Compound  Space group  Case  Method  Result
Ba2CaCuGa2F14  C2/c  at 300 K  r2SCAN  κph ∥ a 1.1 W/m·K; phonon thermal conductivity along b 1.4 W/m·K; lattice thermal conductivity κl in the c direction 1.2 W/m·K
V6AuGa  Pm-3  -  r2SCAN  unsigned quadrupole coupling constant (QCC) of Ga 3.68 MHz; highest-frequency Ga NQR line 1.84 MHz
monoclinic NbO2 (niobium dioxide)  P21/c  -  HSE06  calculated smallest direct gap 0.76 eV
tetragonal AuAlTeSe  P4mm  at p = 2 GPa  r2SCAN  calculated band gap 0.00 eV
Rb2Ag2PaSe4  C2/m  -  r2SCAN+rVV10  effective electron mass at 6° to the c direction 3.1 m_0; me* along b 3.6 m_0; effective mass of electrons at an angle of 6° to the normal of the (100) plane 21 m_0
orthorhombic LiGdO2  Pnma  -  r2SCAN and HSE06  highest infrared-active longitudinal optical mode frequency 703 cm⁻¹
orthorhombic AgBiZnO4  Imma  p-type conduction  HSE06 + spin-orbit coupling  600 K Seebeck coefficient when doped to 1e+18 carriers per cubic centimeter -256 μV/K; 600 K Seebeck coefficient when doped to 1e+19 carriers per cubic centimeter -122 μV/K; 600 K Seebeck coefficient when doped to 1e+20 carriers per cubic centimeter 394 μV/K; 600 K Seebeck coefficient when doped to 1e+21 carriers per cubic centimeter 233 μV/K
orthorhombic MgPtCuAu  Pmmm  -  r2SCAN  number of electrons in occupied 5d states per Pt atom 9.3; centroid of the occupied Pt 5d PDOS (EF = 0) -3.24 eV; number of electrons in occupied 3d states per Cu atom 9.8; centroid of the occupied Cu 3d PDOS (EF = 0) -2.71 eV; number of electrons in occupied 5d states per Au atom 9.7; centroid of the occupied Au 5d PDOS (EF = 0) -5.26 eV
triclinic C4H16Cl2CuN4O8  P-1  -  r2SCAN+U+rVV10  onset of opposite-spin states below the top of the valence band 1.07 eV; onset of opposite-spin states above the bottom of the conduction band 2.47 eV
cubic Mg3CdSe4  P-43m  p-type conduction  HSE06 + spin-orbit coupling  peak thermoelectric power factor per relaxation time at 300 K 9.9 ×10¹⁰ W/(m K² s); peak thermoelectric power factor per relaxation time at 600 K 33 ×10¹⁰ W/(m K² s); peak thermoelectric power factor per relaxation time at 900 K 55 ×10¹⁰ W/(m K² s)
cubic Ag2ZnGa  Fm-3m  -  r2SCAN  V/N 16.1 Å^3/atom
La2Pd4Ga3Sb  P-4m2  -  r2SCAN  L* (CIELAB colour) 81; color coordinate a* -2; CIE b* 18; chroma in the CIE L*a*b* colour space 18